First-principles data

When PtAu$_{15}$ (P$\bar{6}$m2) is calculated with SevenNet-0 (machine-learned potential), the G$_{H}$ is 11.77 GPa, the VRH Young's modulus is 34.34 GPa, the elastic constant C$_{11}$ is 162.5 GPa, the elastic constant C$_{12}$ is 135.6 GPa, the elastic constant C$_{13}$ is 129.8 GPa and the elastic constant C$_{33}$ is 157.5 GPa.

We ran DFT (PBEsol) on CaGeF$_{6}$ (R$\bar{3}$) and found that its softest optical mode frequency at q = 0 (negative if unstable) is 69.15 cm^-1, its average high-frequency dielectric constant is 2.011, its directionally averaged long-wavelength refractive index is 1.418 and its refractive index difference n$_{e}$ − n$_{o}$ is 0.005.

We ran DFT (r2SCAN) on Mo$_{3}$NP (Cmcm) (remark: without LO-TO splitting) and found that its maximum zone-center phonon frequency (no LO-TO splitting) is 631 cm^-1.

When electrons as charge carriers in BiInTe$_{3}$ (P2$_{1}$/m) is calculated with r²SCAN + SOC (remark: The undoped crystal's own electrons and holes change the coefficient by 10 μV/K or more up to 10¹⁸ per cm³ at 300 K, up to 10¹⁹ at 600 K and up to 10²⁰ at 900 K, and the second set's often at heavier doping and lower temperature too. Those values hang on the gap, and on giving electrons and holes the same relaxation time. r2SCAN usually makes a gap too narrow. HSE06 gives these bands a gap of 0.24 eV), the 300 K Seebeck coefficient when doped to 1e+18 carriers per cubic centimeter is -164 μV K⁻¹, the 300 K Seebeck coefficient when doped to 1e+19 carriers per cubic centimeter is -196 μV K⁻¹ and the 300 K Seebeck coefficient when doped to 1e+20 carriers per cubic centimeter is -62 μV K⁻¹.